Simulation summary

According to HSE, Er₂HoCeN₄ (P2/m) (remark: 4f moments left out) has a size of the largest magnetic moment inside any cerium atomic sphere of 0.74 μ_B.

At the r²SCAN + spin-orbit coupling level, AlFeHf (Imma) shows a spin-only saturation magnetization μ₀M_s of 0.35 T.

According to HSE12, Sc₃LaS₄ (Pm-3m) has a lowest optical phonon frequency at Γ (imaginary shown as negative) of 95.95 cm^-1.

At the PBE0 level, the Mg-S pair (Mg_{B}–S_{N}) in c-boron nitride shows a donor level (+1/0) above Ev of 0.63 eV.